Formula	Space group	Method	Calculated electronic band gap [eV]
V-Pd-Ni-Ru compound V2Pd8NiRu	No. 12	r2SCAN	0.00